DFT results

Task: estimate the r2SCAN with spin-orbit coupling in second variation result for FeCoSi (space group P-62m).
Answer: μ_orb of the most magnetic atom (r2SCAN) 0.053 μB